{"compound": "(100)-oriented CaTi2O4 surface", "space_group": "Cmcm", "system": "CaTi2O4 termination above CaTi2O4", "method": "r2SCAN+U", "slab IP (E_vac minus highest occupied eigenvalue) [eV]": 3.05, "scalar surface stress ½ Tr f (positive if tensile) [N/m]": -0.2}